Simulation summary

According to DFT (r2SCAN), argutite (germanium oxide) has a unit cell volume of 56.08 Å³ and a number of formula units Z of 2.
At the PET-MAD-S 1.6 (machine-learned potential) level, stannite copper cadmium germanium sulfide shows a unit cell volume (16 atoms) of 316.4 Å³.
At the DFT (PBEsol) level, ZnZr$_{2}$C in Cmcm, No. 63 shows a cell volume V of 255.0 Å³, a number of atoms in the cell of 16 and a volume per atom of 15.94 Å³.
According to DFT (r2SCAN), BaAg2TiSe4 in Cc has a conventional cell volume of 947.2 Å³, a number of atoms in the cell of 32 and a volume per atom of 29.60 Å³.
At the AM05 level, lithium aluminum ditelluride (LiAlTe$_{2}$) in R3m, No. 160 shows a cell volume V (hexagonal axes, 12 atoms) of 358.8 Å³ and a volume per atom of 29.90 Å³.
At the DFT (r2SCAN) level, SnTi$_{6}$N$_{3}$ in Cmc2$_{1}$, No. 36 shows a conventional cell volume (40 atoms) of 521.6 Å³ and a volume per atom of 13.04 Å³.
According to r2SCAN+rVV10, α-rhombohedral elemental boron has a volume of the unit cell (hexagonal axes, 36 atoms) of 259.6 Å³.
At the DFT (r2SCAN) level, Mo$_{5}$W in Cmmm, No. 65 shows a unit cell volume (12 atoms) of 188.2 Å³.
According to r2SCAN+rVV10, CoK$_{2}$O$_{3}$ in Cmcm, No. 63 has a volume of the conventional unit cell (Z = 4) of 421.4 Å³ and a volume per atom of 17.56 Å³.
At the r2SCAN+rVV10 level, C5H5CuN6O in P21/c shows a unit cell volume of 718.6 Å³ and a number of atoms in the cell of 72.
According to r2SCAN+D4, ThTeF$_{2}$ in Pmmn, No. 59 has a volume of the conventional unit cell of 154.8 Å³ and a number of formula units Z of 2.
According to DFT (PBEsol), KHCl2 in I4/mcm has a volume of the conventional unit cell (Z = 4) of 369.8 Å³.
At the DFT (PBEsol) level, trilithium phosphate (Li$_{3}$PO$_{4}$) in I-42m, No. 121 shows a unit-cell volume (16 atoms) of 153.9 Å³.
According to GFN1-xTB (tight binding), CuPt-ordered GaAlAs2 in R3m has a cell volume (hexagonal axes) of 273.7 Å³ and a number of formula units Z of 3.
According to DFT (r2SCAN), Ta$_{2}$Hf$_{4}$N$_{5}$ in R-3m, No. 166 has a unit cell volume (hexagonal axes) of 398.6 Å³ and a number of atoms in the cell of 33.
According to r2SCAN+rVV10, tetragonal yttrium orthoniobate in I4$_{1}$/a, No. 88 has a unit cell volume of 293.5 Å³, a number of formula units Z of 4 and a volume per atom of 12.23 Å³.
At the hybrid DFT (HSE06) level, La2S2HF in Ama2 shows a unit cell volume of 901.1 Å³ and a number of formula units Z of 8.
At the PET-MAD-S 1.6 (machine-learned potential) level, Sn3Ge5 in P-43m shows a volume of the unit cell of 220.0 Å³ and a number of atoms in the cell of 8.
At the DFT (r2SCAN) level, GaSr$_{2}$Ge$_{3}$ in Cm, No. 8 shows a unit cell volume (12 atoms) of 303.0 Å³ and a volume per atom of 25.25 Å³.
At the PET-OMat-S (machine-learned potential) level, CuIr in P4/mmm, No. 123 shows a unit cell volume (2 atoms) of 26.73 Å³ and a volume per atom of 13.36 Å³.
At the DFT (PBEsol) level, Si3Se4 in C2/m shows a conventional cell volume of 286.5 Å³ and a number of atoms in the cell of 14.
According to DFT (LDA), Sn$_{2}$Ca$_{4}$Se$_{5}$S in C2, No. 5 has a unit cell volume of 591.4 Å³ and a number of formula units Z of 2.
At the PET-OMat-S (machine-learned potential) level, NiAs-type platinum monobismuthide shows a volume of the conventional unit cell of 94.42 Å³, a number of formula units Z of 2 and a volume per atom of 23.60 Å³.
According to DFT (r2SCAN), CoTaSi in Cmcm, No. 63 has a unit cell volume of 157.2 Å³ and a number of formula units Z of 4.
According to PET-MAD-S 1.6 (machine-learned potential), SnZn$_{2}$GeO$_{6}$ in R3, No. 146 has a unit cell volume (hexagonal axes, 30 atoms) of 318.4 Å³ and a volume per atom of 10.61 Å³.
At the DFT (PBE) level, W$_{3}$KO$_{9}$ in P6mm, No. 183 shows a cell volume of 185.5 Å³ and a number of formula units Z of 1.
According to DFT (r2SCAN), Ni$_{3}$Sc$_{3}$Y$_{2}$ in Pbcm, No. 57 has a conventional cell volume (Z = 8) of 1301 Å³ and a volume per atom of 20.33 Å³.
At the DFT (r2SCAN) level, Ac$_{2}$AgKSe$_{4}$ in R-3m, No. 166 shows a unit-cell volume (hexagonal axes, 24 atoms) of 747.4 Å³.
At the r2SCAN+U level, V$_{4}$CrLi$_{3}$O$_{8}$ in C2/m, No. 12 shows a unit-cell volume (32 atoms) of 290.2 Å³.
At the r2SCAN+rVV10 level, AgCo$_{2}$Ta$_{2}$ in P4/mbm, No. 127 shows a unit cell volume of 144.2 Å³ and a number of formula units Z of 2.
At the DFT (r2SCAN) level, Ni$_{12}$V$_{2}$Si$_{7}$ in P-3, No. 147 shows a cell volume of 244.9 Å³, a number of formula units Z of 1 and a volume per atom of 11.66 Å³.
According to PBEsol+D3(BJ), Ba$_{2}$KO$_{6}$Br in Fm-3m, No. 225 has a unit-cell volume (Z = 4) of 582.5 Å³.